Calculated properties

Crystal & Space group & Case & Functional & Remark & Result \\
\hline
AgCuIrO$_{4}$ & No. 74 & - & r2SCAN+U & - & E$_{f}$ -0.7 eV atom⁻¹ \\
Ti$_{5}$RhIr$_{4}$ & No. 123 & - & r2SCAN meta-GGA & - & Bader partial charge averaged over Ti sites 1.52 e; Bader partial charge averaged over Rh sites -1.38 e; Bader partial charge averaged over Ir sites -1.55 e \\
HfNiCuIn(110) surface & No. 216 & terminated by HfNiCuIn over HfNiCuIn & r2SCAN meta-GGA & - & outward displacement of the outermost Hf atoms relative to the slab centre -0.01 Å; outward displacement of the outermost Ni atoms relative to the slab centre -0.18 Å; outward displacement of the outermost Cu atoms relative to the slab centre -0.03 Å; outward displacement of the outermost In atoms relative to the slab centre 0.10 Å \\
La$_{2}$NiNpS$_{5}$ & No. 36 & - & r2SCAN meta-GGA & - & calculated electronic band gap E$_{g}$ with SOC included 0.00 eV \\
enargite-type Cu$_{3}$PSe$_{4}$(010) surface & - & terminated by Cu$_{2}$Se$_{2}$ over PSe, from the bulk band edges & HSE06 hybrid DFT & - & E$_{vac}$ − E$_{CBM}$ 4.2 eV \\
C$_{8}$H$_{4}$N$_{2}$O$_{2}$ & No. 14 & - & r2SCAN+rVV10 & - & isochoric specific heat capacity (298 K) 0.931 J/(g K) \\
ScTaS4 & C2/m & - & r2SCAN+rVV10 & - & number of 3d electrons per scandium atom in filled states 1.7; number of 5d electrons per tantalum atom in filled states 3.5; number of 3p electrons per sulfur atom in filled states 4.6; occupied S 3p band center relative to the valence band maximum -2.66 eV \\
monoclinic K$_{2}$SnCl$_{6}$(010) surface & - & terminated by Cl over Cl & r2SCAN+rVV10 & - & outward displacement of the outermost Cl atoms relative to the slab centre -0.24 Å \\
Re$_{2}$OsC & No. 186 & - & r2SCAN meta-GGA & - & V/N 12 Å^3/atom \\
GdScSb & P4/nmm & - & r2SCAN+rVV10 & - & average volume of gadolinium atoms by Bader partitioning 21.7 Å³; average volume of scandium atoms by Bader partitioning 16.2 Å³; average volume of antimony atoms by Bader partitioning 39.4 Å³ \\
a-SnO₂–In₂O₃–Ga₂O₃ (83.7 mol% SnO₂, 13.4 mol% In₂O₃, 2.9 mol% Ga₂O₃) & - & - & r2SCAN+rVV10 & a learned potential made the glass; this method failed its lab check; its conductivities tend to be low & κ$_{AF}$(600 K) 0.902 W/m·K \\
Ti$_{3}$B$_{4}$ & No. 71 & - & DFT (PBEsol) & - & calculated bandgap energy 0.0 eV \\